Computed values

tetragonal ScInAl₂N₄ (space group P4̄m2, no. 115); PBEsol; lowest optical phonon at the zone centre (negative if imaginary) 118.2 cm⁻¹; mean electronic relative permittivity 5.955; long-wavelength refractive index (mean over directions) 2.440
orthorhombic EuMnSbF (space group Pmmn, no. 59), at a pressure of 4.5 GPa; PBEsol; lowest optical phonon at the zone centre (negative if imaginary) 59.48 cm⁻¹